Computed values

Compound  Space group  Method  Remark  Total magnetic moment [μB/formula unit]
PuCsCO5  P63/mmc, hexagonal  LDA+U  other calculations of this phase find no net moment  3.00
Bi3Ba4KO  I4/mcm, tetragonal  r2SCAN+rVV10  -  0.00
Co9MgLa2  R3m, rhombohedral  DFT-r2SCAN  -  13.17
CuCr4GeS8  F-43m  DFT-r2SCAN  -  11.18
NbAu2  P6/mmm  DFT-r2SCAN  -  0.00
La2Te  Pnma, orthorhombic  r2SCAN+rVV10  the magnetic order is undecided  0.00
Zn2PdCa2  Immm, orthorhombic  DFT-r2SCAN  -  0.00
AlAu2Ti  P4/mmm, tetragonal  r2SCAN+rVV10  -  1.12